BaSr2As4 (Fdd2), electrons
functional: HSE06 with spin–orbit coupling
highest power factor over relaxation time (with a coefficient of at least 100 microvolt per K, 300 K): 4.9 ×10¹⁰ W/(m K² s)
highest power factor over relaxation time (with a coefficient of at least 100 microvolt per K, 600 K): 18 ×10¹⁰ W/(m K² s)

Fr2AuI7 (I4/mmm)
functional: r2SCAN+rVV10
computed band gap: 0.9 eV

Ag2GeO3 (P212121), As on Ge's site
functional: r2SCAN with HSE06 band edges
transition level above valence band (+1/0): 1.23 eV
transition level below conduction band (+1/0): 0.08 eV

V2MoSe2S4 (P3m1)
functional: r2SCAN+rVV10
density: 4.64 g/cm³

Rh2WIn (P4/mmm)
functional: r2SCAN
states at Fermi level with spin-orbit coupling: 0.49 per eV per atom

K2Ca2OsO6 (C2/m)
functional: r2SCAN
energy above hull: 52 meV/atom
cohesive energy: 4.94 eV/atom
density: 4.22 g/cm³
formation energy with spin-orbit coupling: -2.123 eV/atom

NaAl(AsO4)F (C2/c), at 600 K
functional: r2SCAN
lattice thermal conductivity (a): 3.3 W/(m K)
lattice thermal conductivity (b): 3.3 W/(m K)
lattice thermal conductivity (c): 2.7 W/(m K)

Nb5S8 (P63/mmc), (10-12) surface
functional: r2SCAN
surface energy: 1.1 J/m²

CsHI (Immm)
functional: r2SCAN+rVV10 shifted to the HSE06 gap
onset of direct absorption at 1 per μm: 5.14 eV
computed onset above band gap: 0.05 eV
onset of direct absorption at 10 per μm: 5.41 eV
direct absorption at 589 nm: 0.00 per μm
efficiency of an ideal solar cell 0.5 μm thick by direct absorption: 0.0 %

LaMgCoGa2 (P4/mmm)
functional: r2SCAN
states at the Fermi level: 0.16 per eV per atom

K3Hg2ZnF9 (P-3m1)
functional: r2SCAN shifted to the HSE06 gap
refractive index at long wavelengths: 1.56
electronic permittivity: 2.42
refractive index at 589 nm: 1.58
birefringence at long wavelengths: 0.000
birefringence at 589 nm: 0.000
Abbe number: 37

Ca2CoWO6 (R3)
functional: r2SCAN+U
largest spin moment within a sphere: 2.60 μB